Calculations on wurtzite-stannite copper cadmium germanium sulfide (temp. 300 K) with DFT (r2SCAN) yield a median free path (heat carriers) of 130 nm, a median speed (heat carriers) of 2.2 km/s and a median lifetime (heat carriers) of 44 ps. Calculations on monoclinic ordered LuOI0.5Cl0.5 (space group No. 12) with r²SCAN+rVV10 yield a volume of 22.2 Å³ per atom. Calculations on orthorhombic LaNiZr2N4 (space group No. 63) with DFT (r2SCAN) yield a resistivity times mean free path along worst axis of 91.0 ×10⁻¹⁶ Ω m² and a spin polarisation of current of -83 %. With r²SCAN+U, we obtain for monoclinic Mg(VO)2(PO4)2 (space group No. 14) a quadrupole coupling size (V) of 8.75 MHz, a highest NQR line (V) of 1.86 MHz, a field gradient Vzz (P) of -1.24 ×10²¹ V/m² and a field gradient's asymmetry (P) of 0.69. With DFT (r2SCAN), we obtain for Fe3CuAl4 (space group P4/mmm) a largest spin moment within a sphere of 2.20 μB. With DFT (r2SCAN), we obtain for tetragonal TaCrPd6 (space group No. 123) a bulk modulus of 187 GPa. Calculations on rhombohedral Na3Tl3GeI8 (space group No. 166) with r²SCAN+rVV10 yield a computed least direct gap of 2.85 eV and a computed band gap with spin-orbit coupling of 2.43 eV. With r²SCAN shifted to the HSE06 gap, we obtain for rhombohedral Y4Ti3GeO14 (space group No. 166) a refractive index at 589 nm (across c) of 2.16 and a refractive index at 589 nm (along c) of 2.18. With DFT (r2SCAN), we obtain for orthorhombic La2Pt2Ga (space group No. 65) an interband ε2 (3 eV) of 12 and an interband ε2 (5 eV) of 8.3. Calculations on ScVO4 (space group Cmcm) (at 300 K) with DFT (r2SCAN) yield a frequency below which heat is carried (50%) of 86 cm-1 and a frequency below which heat is carried (90%) of 248 cm-1. Calculations on trigonal LaHfSbO6 (space group No. 149) with DFT (r2SCAN) yield an electron Frohlich coupling of 2.37, an electron polaron binding of 149 meV, an electron polaron mass of 0.90 m_e and a mean longitudinal polar phonon of 61 meV. Calculations on Ba2YBiO6 (space group R-3) (at 300 K) with DFT (r2SCAN) yield an isochoric heat capacity of 2.21 MJ/(m³ K) and a cubic forces at classical thermal displacements percent of harmonic of 15. Calculations on orthorhombic Sc4Co3Pt (space group No. 47) with DFT (r2SCAN) yield an energy of formation of -0.58 eV per atom. With DFT (r2SCAN), we obtain for TiNb2O7 (space group Cm) a mean electron mass of 0.95 electron masses. Calculations on orthorhombic Ag2SbTe3 (space group No. 71) with r²SCAN+rVV10 (remark: metallic, and in good metals electrons carry most of the heat) yield a bulk over shear modulus of 2.68, a longitudinal sound speed of 3.51 km/s, a transverse sound speed of 1.75 km/s, a mean sound speed of 1.97 km/s, a Debye temperature of 197 K and a minimum lattice thermal conductivity of 0.44 W/(m K). With r²SCAN+U, we obtain for a (110)-oriented triclinic RbMnO2 surface (space group No. 2) (terminated by Rb over Rb) an outer atoms move out from slab middle (Rb) of -0.02 Å. With DFT (r2SCAN), we obtain for Ca7Pt3 (space group P63mc) (element: Pt) a surface energy of the lowest termination of the easiest face of 0.57 J/m², a work function of the lowest termination of the easiest face of 2.83 eV and a share of Pt in the easiest face as seen from above of 18 %. Calculations on tetragonal Ni6CuAl (space group No. 123) with r²SCAN + SOC yield a spin magnetisation of 0.39 T. With r²SCAN+U, we obtain for Fr3CeF6 (space group C2/m) an electron density of states mass of 0.37 m_e, an effective density of conduction states at 300 K of 5.6e+18 per cm³, a distance to the next conduction band of its spin of 0.69 eV, a distance to the conduction bottom of the other spin of 0.02 eV, a hole density of states mass of 27 m_e and an effective density of valence states at 300 K of 3.5e+21 per cm³. Calculations on tetragonal CaPbCu2F8 (space group No. 82) with DFT (r2SCAN) yield an energy above hull of 79 meV/atom, a cohesive energy of 4.20 eV/atom, a density of 5.31 g/cm³ and a formation energy with spin-orbit coupling of -2.523 eV/atom. With DFT (r2SCAN), we obtain for hexagonal Hf6RhIn2 (space group No. 189) a field gradient Vzz (Rh) of 20.4 ×10²¹ V/m², a field gradient's asymmetry (Rh) of 0.00, a field gradient Vzz (In) of 16.4 ×10²¹ V/m², a field gradient's asymmetry (In) of 0.00, a quadrupole coupling size (In) of 307 MHz and a highest NQR line (In) of 51.2 MHz. With hybrid DFT (HSE06), we obtain for orthorhombic perovskite lanthanum titanium oxynitride (space group No. 74) a computed least direct gap of 2.06 eV and a computed band gap with spin-orbit coupling of 2.06 eV. With r²SCAN+SOC, we obtain for a neutral vacancy on the Sc sublattice in rhombohedral Sc6NbO12 (space group No. 148) (38 atoms per supercell) a density of states within about 0.4 eV of the Fermi level of 0.352 states/eV per atom. With DFT (r2SCAN), we obtain for orthorhombic ScHfB4 (space group No. 71) a width of hyperbolic range of 0.00 eV and a mean interband ε2 from 800 to 2500 nm of 9.3. With r²SCAN+rVV10, we obtain for SnSe(010) (Cmcm) covered by CdTe(100) (F-43m) a work of separation of 0.381 J/m², a shortest distance across of 3.00 Å and an interface dipole of 0.556 eV. With DFT (PBEsol), we obtain for a (170)-oriented orthorhombic Sc3Co2Ge3 surface (space group No. 63) (non-spin-polarized) a surface energy of 1.51 J/m². Calculations on monoclinic Ba2SOCl2 (space group No. 5) with HSE06+D3 yield a computed smallest direct gap of 3.603 eV. Calculations on KAg3CdC6N6 (space group P312) (+1.5% biaxial strain in the (0001) plane, other dimensions held) with hybrid DFT (HSE06) yield a computed band gap of 3.60 eV. Calculations on monoclinic C22H10F6 (space group No. 14) with r²SCAN+rVV10 yield an electron density of states mass of 8.6 m_e, an effective density of conduction states at 300 K of 6.4e+20 per cm³, a distance to the next conduction band of 0.00 eV, a hole mass of 2.9 m_e, a hole density of states mass of 3.5 m_e and an effective density of valence states at 300 K of 1.7e+20 per cm³. Calculations on monoclinic GdNiO2 (space group No. 12) with r²SCAN+U yield a volume of 16.1 Å³ per atom. Calculations on mobile electrons in trigonal LaSnSbO6 (space group No. 149) with HSE06 + SOC yield a Seebeck coefficient at 300 K (doping 1e+18 per cm³) of -386 μV/K, a Seebeck coefficient at 300 K (doping 1e+19 per cm³) of -197 μV/K and a Seebeck coefficient at 300 K (doping 1e+20 per cm³) of -61 μV/K. Calculations on a dilute solid solution of silicon in ε-Fe2N-type ditungsten carbide with DFT (r2SCAN) (remark: it replaces W) yield a heat of solution at saturation of 2.43 eV and a change of volume of -2.6 Å³ per solute atom.